Computed values

crystal, symmetry, theory, remark, result
BaMgF4, Cmc21, r2SCAN meta-GGA, signs depend on the cell's orientation, electro-optic coefficient r33 -0.93 pm/V; electro-optic coefficient r42 0.71 pm/V; electro-optic coefficient r13 -0.56 pm/V; electro-optic coefficient r51 0.26 pm/V; electro-optic coefficient r23 -0.26 pm/V
SnGeSeTe, R3m, DFT (PBEsol), -, cell volume per atom 26.4 Å³ per atom